NaCo2ThN2 in P42/nnm by r2SCAN meta-GGA -> unit-cell volume 178.9 Å³, number of atoms in the cell 12
Na2AuSb2 (sodium gold antimonide) in C2/m, #12 by r²SCAN+rVV10 -> unit-cell volume (20 atoms) 515.0 Å³
intermetallic BaPd in R-3m, #166 by HSE06 hybrid DFT -> volume of the conventional unit cell (hexagonal axes) 470.9 Å³, number of formula units Z 6
BaMgHfSe4 in P4/nbm by r2SCAN meta-GGA -> conventional cell volume (Z = 2) 454.9 Å³
BiScS2 (bismuth scandium sulfide) in P2_1/m, #11 by r²SCANh -> unit cell volume (8 atoms) 198.8 Å³
Ti2NiAs (titanium nickel arsenide) in P2_1/m, #11 by r2SCAN meta-GGA -> cell volume V (Z = 2) 118.6 Å³, volume per atom 14.83 Å³
ordered BeSe0.25S0.75 in P-43m, #215 by DFT (PBEsol) -> conventional cell volume (8 atoms) 118.5 Å³, volume per atom 14.82 Å³
intermetallic HfTiAl6 in P4/mmm, #123 by r2SCAN meta-GGA -> conventional cell volume 128.9 Å³, number of formula units Z 1
intermetallic CrFe2Rh in I-4m2, #119 by r2SCAN meta-GGA -> conventional cell volume (Z = 2) 103.8 Å³
fluorite-type PtAl2 in Fm-3m by DFT (PBEsol) -> volume of the unit cell 205.0 Å³, number of formula units Z 4
SrFeRhGe2 (strontium iron rhodium germanide) in I-4m2, #119 by r2SCAN meta-GGA -> conventional cell volume (Z = 2) 188.2 Å³
Ag2F3 (silver fluoride) in Pnma, #62 by r2SCAN meta-GGA -> unit-cell volume 292.4 Å³, number of formula units Z 4, volume per atom 14.62 Å³
intermetallic Sr3CaPd in Cm, #8 by r2SCAN meta-GGA -> unit-cell volume (Z = 4) 817.0 Å³, volume per atom 40.85 Å³
CsCu2AuS2 (cesium copper gold sulfide) in C2/m, #12 by r²SCAN+rVV10 -> cell volume V 320.2 Å³, number of formula units Z 2, volume per atom 26.68 Å³
FeRh3 in Pm-3m by DFT (PBE) -> unit-cell volume 54.52 Å³, number of atoms in the cell 4
La2TeSeF2 in Amm2, #38 by r2SCAN meta-GGA -> unit cell volume (12 atoms) 274.4 Å³
HfIrPtNi in Pmmm by HSE06 hybrid DFT (remark: doubtful: the cells may be in different spin or electronic states, so their differences needn't come from the stated change) -> unit cell volume (Z = 1) 59.92 Å³
intermetallic Sr2RhAu in Fm-3m, #225 by r2SCAN meta-GGA -> unit cell volume (16 atoms) 405.6 Å³
NaO3 in P21 by r2SCAN meta-GGA -> cell volume (8 atoms) 103.8 Å³
SrZn2MoN4 (strontium zinc molybdenum nitride) in I-42m, #121 by r2SCAN meta-GGA -> volume of the conventional unit cell (16 atoms) 214.9 Å³
zeta-Fe2N-type tungsten semicarbide by DFT (PBEsol) -> unit-cell volume 147.7 Å³, number of formula units Z 4, volume per atom 12.31 Å³
Mg3FeB8 (magnesium iron boride) in Cmmm, #65 by DFT (PBE) -> cell volume V 214.6 Å³, number of formula units Z 2
Na2RuIrO6 (sodium ruthenium iridium oxide) in R3, #146 by r²SCAN+rVV10 -> unit cell volume (hexagonal axes) 365.7 Å³, number of formula units Z 3
MgCdZnHgTe4 in Pmm2 by PBEsol+D3(BJ) -> conventional cell volume 248.3 Å³, number of formula units Z 1
Mg2GeTe4 in I-42m by DFT (PBEsol) -> unit cell volume 477.3 Å³, number of formula units Z 2, volume per atom 34.09 Å³
TiSTe in R-3m by r²SCAN+D3(BJ) -> unit cell volume (hexagonal axes, 18 atoms) 422.6 Å³
ordered InTe0.5Se0.5 in P4/mmm, #123 by DFT-LDA -> unit cell volume 100.1 Å³, number of atoms in the cell 4
IrTeF in P3m1, #156 by HSE06+D3 -> unit cell volume 56.65 Å³, number of formula units Z 1
Pb2Zr2P3Cl3 in P-6m2 by PET-MAD-S 1.6 (machine-learned potential) -> volume of the conventional unit cell (Z = 1) 232.2 Å³, volume per atom 23.22 Å³
cesium hexafluorotantalate(V) (CsTaF6) in R-3, #148 by r2SCAN meta-GGA -> unit cell volume (hexagonal axes, Z = 3) 434.9 Å³
intermetallic TaIrAl in Cmcm, #63 by r2SCAN meta-GGA -> volume of the unit cell 366.5 Å³, number of atoms in the cell 24, volume per atom 15.27 Å³
UAsS in I4/mmm, #139 by CHGNet 0.3.0 (machine-learned potential) -> unit cell volume 242.7 Å³, number of formula units Z 4